Calculated properties

orthorhombic Y3Ni2Cu9 in Immm was studied in DFT-r2SCAN, where its average Y Bader charge equals 1.70 e, its average Ni Bader charge equals -0.43 e and its average Cu Bader charge equals -0.47 e.